{"formula": "anti-Ruddlesden–Popper Ba4As2O", "sg": "I4/mmm", "xc": "r²SCAN+rVV10", "total magnetic moment per atom [μB per atom]": 0.0}
{"formula": "MnCr2C", "sg": "Cmcm, no. 63", "xc": "DFT (r2SCAN)", "total magnetic moment per atom [μB per atom]": 0.0}
{"formula": "OsMo6Ge", "sg": "Pm-3, no. 200", "xc": "DFT (r2SCAN)", "total magnetic moment per atom [μB per atom]": 0.0}
{"formula": "CoRu3V4", "sg": "P4/mmm, no. 123", "xc": "DFT (r2SCAN)", "total magnetic moment per atom [μB per atom]": 0.5}
{"formula": "Al2Cu2Ti", "sg": "I4/mmm, no. 139", "xc": "SCAN+rVV10", "total magnetic moment per atom [μB per atom]": 0.2}
{"formula": "BaNiSe2O6", "sg": "Pnma, no. 62", "xc": "r²SCAN+U", "total magnetic moment per atom [μB per atom]": 0.0}
{"formula": "GaPt2", "sg": "I4/mmm, no. 139", "xc": "DFT (r2SCAN)", "total magnetic moment per atom [μB per atom]": 0.0}
{"formula": "Sc8C3P2", "sg": "C2/m", "xc": "DFT (r2SCAN)", "total magnetic moment per atom [μB per atom]": 0.2}
{"formula": "YO2", "sg": "P-1, no. 2", "xc": "DFT (r2SCAN)", "total magnetic moment per atom [μB per atom]": 0.1}
{"formula": "AlRhMg", "sg": "Imm2, no. 44", "xc": "DFT (PBEsol)", "total magnetic moment per atom [μB per atom]": 0.0}
{"formula": "VFeCa2O6", "sg": "P2_1/c, no. 14", "xc": "r²SCAN+U", "total magnetic moment per atom [μB per atom]": 0.0}
{"formula": "Zr3Li2N4", "sg": "R-3m, no. 166", "xc": "DFT (r2SCAN)", "total magnetic moment per atom [μB per atom]": 0.0}